With r2SCAN, we obtain for Sc4HfPd5 [P4/mmm] an E_above_hull of 19 meV atom⁻¹, a crystal binding energy relative to isolated atoms of 5.14 eV atom⁻¹, a D(E_F) of 0.72 per eV per atom, a band-structure Sommerfeld coefficient γ_band of 17.0 mJ/(mol K²), a calculated density of 8.21 g/cm³ and a formation energy per atom including spin-orbit coupling of -0.843 eV atom⁻¹.
Calculations on Zr2PtGa [P2_1/m] with r2SCAN yield an E_above_hull of 79 meV atom⁻¹, a crystal binding energy relative to isolated atoms of 5.86 eV atom⁻¹, a D(E_F) of 0.85 per eV per atom, a band-structure Sommerfeld coefficient γ_band of 8.00 mJ/(mol K²), a calculated density of 9.59 g/cm³ and a formation energy per atom including spin-orbit coupling of -0.892 eV atom⁻¹.
With r2SCAN, we obtain for Ag3TiS4 [I-42m] an E_above_hull of 67 meV atom⁻¹, a crystal binding energy relative to isolated atoms of 3.71 eV atom⁻¹, a D(E_F) of 0.72 per eV per atom, a band-structure Sommerfeld coefficient γ_band of 13.68 mJ/(mol K²) and a calculated density of 4.56 g/cm³.
Calculations on CoPtSnO6 [P4_2nm] with r²SCAN+U yield an E_above_hull of 83 meV atom⁻¹, a D(E_F) of 0.23 per eV per atom, a band-structure Sommerfeld coefficient γ_band of 4.86 mJ/(mol K²), a calculated density of 7.84 g/cm³ and a formation energy per atom including spin-orbit coupling of -1.166 eV atom⁻¹.